- Ag2 Pt1 Zn1 [P4mm]: MACE-MPA-0 (machine-learned potential) volume per atom 16 Å3/atom
- Be1 Cd4 Se5 [I4̄], n-type carriers: r2SCAN + spin-orbit coupling maximum power factor per unit relaxation time (PF/τ) at 300 K 1.4 ×10¹⁰ W/(m K² s), maximum power factor per unit relaxation time (PF/τ) at 600 K 3.9 ×10¹⁰ W/(m K² s), maximum power factor per unit relaxation time (PF/τ) at 900 K 7.0 ×10¹⁰ W/(m K² s)
- Au8 Sn1 Zn2 [C2/m]: mBEEF N(E) within ~0.4 eV of EF 0.255 states/eV per atom
- Ag1 Ge1 Se1 Te1 [P4mm]: r2SCAN+rVV10 L* (CIELAB colour) 71, CIE a* -12, b* 2, C*ab 12
- B3 Ba3 Cl1 O9 Pb2 [C222₁]: r2SCAN B0 55 GPa
- Na2TeO4 [Pbcn], electrons: r2SCAN + spin-orbit coupling thermopower at 900 K for a doping level of 1e+18 cm⁻³ -560 μV/K, thermopower at 900 K for a doping level of 1e+19 cm⁻³ -363 μV/K, thermopower at 900 K for a doping level of 1e+20 cm⁻³ -176 μV/K
- chalcopyrite ZnSnN2 [I-42d], Al on Zn's site: r2SCAN with HSE06 band edges E_CBM - E(0/+1) 0.01 eV
- P1 Ru5 Ta2 [Pbam]: r2SCAN real part of the dielectric constant at a wavelength of 633 nm 18, ε2 at 633 nm 26
- Ir1 Mn2 Ni1 [I4̄m2]: r2SCAN net magnetization 0.0 Bohr magnetons per atom
- La3TiSb5 [P63/mcm]: r2SCAN+rVV10 mean atoms-in-molecules (AIM) basin volume for La 22.8 Å^3, mean atoms-in-molecules (AIM) basin volume for Ti 12.1 Å^3, mean atoms-in-molecules (AIM) basin volume for Sb 33.6 Å^3
- As4 La2 Mg1 Rh3 [P4̄m2]: r2SCAN bare conduction-electron plasma energy Ep 3.79 eV, lowest unscreened intraband plasma energy over electric-field directions 2.54 eV, lowest-energy plasmon 16.16 eV, solar absorptivity of the opaque material 50 %, visible light transmission (VLT) through a 10 nm film 37 %, width of the photon-energy range with hyperbolic dispersion 0.00 eV
- Ca1 Ce1 N2 [I4₁/amd]: r2SCAN Vzz(Ca) 3.47 ×10²¹ V/m², asymmetry parameter of the electric field gradient at Ca 0.00, magnitude of CQ(Ca) 3.42 MHz, highest Ca NQR frequency 0.733 MHz, Vzz(Ce) -12.9 ×10²¹ V/m², asymmetry parameter of the electric field gradient at Ce 0.00